DFT results

crystal & space group & method & remark & mixing enthalpy with respect to Fm$\bar{3}$m ScSb and Fm$\bar{3}$m ScP [meV/atom] \\
\hline
cubic ordered ScSb$_{0.75}$P$_{0.25}$ & Pm$\bar{3}$m, cubic & LAK & doubtful: it includes the strain energy of another functional's geometry & 104.0 \\